First-principles data

AlCo₂Ni (I4̄m2, No. 119) was studied in r²SCAN + spin-orbit coupling, where its spin magnetization equals 0.91 T.